Simulation summary

Al8BC5 (R-3m) was studied in r2SCAN with the coupling to phonons, where its γ (r2SCAN) equals 11.67 mJ/(mol K²).

Within r2SCAN with the coupling to phonons, Hf3Sc (Cmcm) is found to have a γ (r2SCAN) of 7.66 mJ/(mol K²).

Within r2SCAN with the coupling to phonons, S4Sc8Se3 (C2/m) is found to have a γ (r2SCAN) of 22.80 mJ/(mol K²).

Within r2SCAN with the coupling to phonons, Heusler Cu2GaSc (Fm-3m) is found to have a γ (r2SCAN) of 4.24 mJ/(mol K²).

Si2V5W (Pmn2_1) was studied in r2SCAN with the coupling to phonons, where its γ (r2SCAN) equals 66.67 mJ/(mol K²).